DFT results

We ran SG4 on neutral tungsten on the vanadium site (W_V) in W4VCN4 [#156] (supercell size: 40 atoms, reference: pure elements) (remark: doubtful: it includes the strain energy of another functional's geometry) and found that its defect formation enthalpy ΔHf is 2.10 eV. We ran r²SCAN on La3In on diamond(110) and found that its interface energy is 3.34 J/m2. When Pt2PdFe3 [P3m1] is calculated with r²SCAN, the net magnetization is 1.70 μ_B/atom. When U3CeRb4Te8 [#166] is calculated with r²SCAN+rVV10 shifted to the HSE06 gap, the ordinary refractive index at 589 nm is 2.25 and the refractive index at 589 nm for light polarized along c is 2.41. When RbLiNbCl6 [P-31c] is calculated with r²SCAN+rVV10, the mn* parallel to the (001) plane is 13 m_e and the electron m* (∥ c) is 47 m_e. When the InGaP (In content 50%)/InAlP (In content 25%) interface on a (001) In0.5Ga0.5P substrate is calculated with HSE06 + SOC, the CBO (second layer − the first layer) is -0.224 eV, the VBO (first layer − the second layer) is 0.320 eV, the theoretical bandgap of the first layer is 1.936 eV and the theoretical bandgap of the second layer is 2.032 eV. When a cubic Rb2Te(111)/rhombohedral Bi2Te3(0001) stack is calculated with r²SCAN+rVV10, the ideal work of separation is 0.20 J/m2 and the closest atomic contact across the interface is 3.57 Å. We ran r²SCAN+rVV10 shifted to the HSE06 gap on AuNaKP [#11] and found that its static refractive index n(0) is 2.92, its clamped-ion dielectric permittivity ε(∞) is 8.50, its real part of the complex refractive index at 589 nm is 2.94, its birefringence Δn at long wavelengths is 1.084, its optical anisotropy Δn (589 nm) is 0.977 and its direct absorption edge (α = 1 μm⁻¹) is 1.51 eV. When normal spinel magnesium orthostannate is calculated with r²SCAN, the rate of change of the band gap with pressure is 29.6 meV/GPa, the theoretical volumetric deformation potential of the energy gap is -4.67 eV, the theoretical derivative of the smallest direct gap with respect to ln V is -4.67 eV and the bulk modulus (K) is 158 GPa. When the (121) surface of orthorhombic-I HfO2 [Pbca] is calculated with r²SCAN, the E_surf is 1.37 J/m2. When Co2RuFeY4 [#6] ((010) in-plane biaxial strain of -0.75%) is calculated with GGA-PBEsol, the average volume per atom is 20.0 Å^3/atom. We ran r²SCAN on V2Sr4O9 [#165] and found that its theoretical bandgap is 2.25 eV. We ran r²SCAN on the (101) In2ZnRh4Y surface [#123] (Rh-terminated, with YZn beneath and, on the other side, Rh-terminated, with 2 In beneath) and found that its mean surface energy γ is 1.83 J/m2 and its average isotropic surface stress (positive = tensile) is 2.0 N/m. When Mo2Ca5N7 [#2] is calculated with r²SCAN, the ratio of bulk to shear moduli (K/G) is 2.02, the longitudinal speed of sound is 6.15 km s⁻¹, the shear wave velocity is 3.35 km s⁻¹, the average elastic wave velocity vm is 3.74 km s⁻¹, the TD is 445 K and the κL,min is 1.1 W/m-K. We ran N12 on GaCoFeV [#216] ((001) in-plane biaxial strain of +1.6%) and found that its net magnetization is 0.25 μ_B/atom. When La2Sn3Bi3 [Pmmm] is calculated with r²SCAN+rVV10, the DOS at the Fermi level (SOC included) is 0.74 per eV per atom. When K2OsCdH6 [P-3m1] is calculated with r²SCAN shifted to the HSE06 gap, the ordinary refractive index at 589 nm is 1.81 and the refractive index at 589 nm for light polarized along c is 2.17. We ran r²SCAN on Hg4PbZnS2Se4 [#8] and found that its orientationally averaged effective hole mass (harmonic average) is 0.900 m_e. When CuGeSiP3 [Cm] is calculated with HSE06 + SOC, the Seebeck coefficient at zero doping and 300 K with 1/τ(E) ∝ DOS(E) is -272 uV/K, the Seebeck coefficient at zero doping and 600 K with 1/τ(E) ∝ DOS(E) is -65 uV/K and the Seebeck coefficient at zero doping and 900 K with 1/τ(E) ∝ DOS(E) is -3 uV/K. We ran HSE06 on interstitial H in pyrochlore Sc2Si2O7 [Fd-3m] and found that its (1-/1+) defect level above the top of the valence band is 3.96 eV and its (1-/1+) defect level below the bottom of the conduction band is 1.72 eV. When SrCa2Te3 [Immm] is calculated with r²SCAN+rVV10, the elastic constant C44 is 18.6 GPa, the elastic constant C55 is 39.9 GPa and the elastic constant C66 is 18.8 GPa. When SrYF5 [P4/mmm] is calculated with r²SCAN, the per-atom electron population of the occupied Y(4d) states is 0.9, the normalized first moment of the occupied Y 4d projected density of states about the VBM is -3.37 eV, the per-atom electron population of the occupied F(2p) states is 5.7 and the normalized first moment of the occupied F 2p projected density of states about the VBM is -2.18 eV. We ran HSE06 on SrZnGaSi5As2 [P-3m1] (temperature: 300) and found that its κL,c (300 K, BTE, HSE06) is 2.61 W/m-K. We ran r²SCAN on a neutral oxygen-site vacancy (V_O) in Rh2O3(II)-type diindium trioxide (4c site (0, 0.96, 0.25), under O-rich conditions) and found that its defect formation enthalpy ΔHf is 3.69 eV. We ran r²SCAN on Ta4BAs [P4/mcc] and found that its DOS at the Fermi level (SOC included) is 0.31 per eV per atom. When TaAuNi2 [I4/mmm] is calculated with rMS-RPBEl, the average volume per atom is 13.7 Å^3/atom. We ran r²SCAN+U on Cr3CuO8 [#12] (T = 600 K) and found that its phonon frequency at which cumulative κ_lat reaches 50% of the total is 82 cm⁻¹ and its phonon frequency at which cumulative κ_lat reaches 90% of the total is 346 cm⁻¹. We ran r²SCAN+U+rVV10 on Fe2PbCsBr8 [#8] and found that its mean Cs Bader volume is 40.2 Å^3, its mean Pb Bader volume is 26.0 Å^3, its mean Fe Bader volume is 13.7 Å^3 and its mean Br Bader volume is 39.8 Å^3. We ran r²SCAN+U on CuMn2Ti3(PO4)6 [P1] and found that its elastic constant C11 is 191 GPa, its elastic constant C12 is 110 GPa, its elastic constant C13 is 80.5 GPa, its elastic constant C22 is 175 GPa, its elastic constant C23 is 99.2 GPa and its elastic constant C33 is 198 GPa. We ran r²SCAN+rVV10 on Pd3Fr2Po4 [#69] and found that its Vzz at the Fr nucleus is 16.1 ×10²¹ V/m², its η of the EFG at Fr is 0.49, its Vzz at the Po nucleus is 9.32 ×10²¹ V/m² and its η of the EFG at Po is 0.38. When PdRu2La6 [#12] is calculated with r²SCAN, the La–Ru nearest-neighbor distance is 2.61 Å and the La–Pd nearest-neighbor distance is 2.94 Å. When CrKBrCl2 [#123] is calculated with r²SCAN+U+rVV10, the bare conduction-electron plasma energy Ep is 2.36 eV, the energy of the lowest plasmon mode is 1.67 eV, the width of the transparent window on the high-energy side of the plasmon is 3.95 eV, the fraction of incident sunlight absorbed by an opaque specimen is 71 %, the visible transmittance T_vis at a film thickness of 10 nm is 98 % and the energy width ΔE of the hyperbolic window is 0.03 eV.